Computed values

DFT-r2SCAN run on CsKNiAs2 (Cmcm) finished: magnetic moment = 0.00 μB per formula unit
r²SCAN+U run on mullite-type YMn2O5 finished: magnetic moment = 0.00 μB per formula unit
DFT-r2SCAN run on Th2Rh12As7 (P-3) finished: magnetic moment = 0.00 μB per formula unit
DFT-PBE run on Li5Al2Cr3O10 (P-1) finished: magnetic moment = 3.0 μB per formula unit
r²SCAN+rVV10 run on Ag2ZnSiO4 (Pc) finished: magnetic moment = 0.00 μB per formula unit
DFT-PBE run on Cr2F5 (Fmmm) finished: magnetic moment = 0.00 μB per formula unit
r²SCAN+rVV10 run on CuNiS6 (P2/m) (remark: the magnetic order is undecided) finished: magnetic moment = 0.00 μB per formula unit
DFT-r2SCAN run on Ca4YO(BO3)3 (Cm) finished: magnetic moment = 0.00 μB per formula unit
optPBE-vdW run on Mn6Ga2C (Fm-3m) (remark: other calculations of this phase find no net moment) finished: magnetic moment = 11.79 μB per formula unit
DFT-r2SCAN run on Sr2MgTeO6 (I4/m) finished: magnetic moment = 0.00 μB per formula unit
r²SCAN+U run on Na3V3O8 (P-3) finished: magnetic moment = 0.00 μB per formula unit
r²SCAN+rVV10 run on ZnGeWO6 (P312) finished: magnetic moment = 0.00 μB per formula unit
BLYP run on Co3Pt2Al (P4/mmm) (remark: another spin order may be lower) finished: magnetic moment = 4.36 μB per formula unit
DFT-PBE run on YGaAl (P-6m2) finished: magnetic moment = 0.00 μB per formula unit
r²SCAN+rVV10 run on Mn(NH2)2 (C2/c) finished: magnetic moment = 0.00 μB per formula unit
HSEsol run on K2PtBr6 (P2_1/c) finished: magnetic moment = 0.00 μB per formula unit
DFT-r2SCAN run on MoP2 (Pa-3) (remark: another spin order may be lower) finished: magnetic moment = 2.31 μB per formula unit
r²SCAN+rVV10 run on LaRh2Si2 (I4/mmm) finished: magnetic moment = 0.00 μB per formula unit
DFT (LDA) run on Mn3Sn (Pm-3m) (remark: not the ground state) finished: magnetic moment = 5.04 μB per formula unit
r²SCAN+rVV10 run on Cs3VO4 (Imm2) finished: magnetic moment = 0.00 μB per formula unit
DFT-r2SCAN run on Lu(SO4)(OH) (Pnma) finished: magnetic moment = 0.00 μB per formula unit
DFT-r2SCAN run on CaScZnGaAs2O2 (R3m) finished: magnetic moment = 0.00 μB per formula unit
DFT-PBE run on MoFeB (P-62m) (remark: another spin order may be lower) finished: magnetic moment = 1.27 μB per formula unit
DFT-PBEsol run on Fe2P2O7 (C2/m) (remark: other calculations of this phase find no net moment) finished: magnetic moment = 8.00 μB per formula unit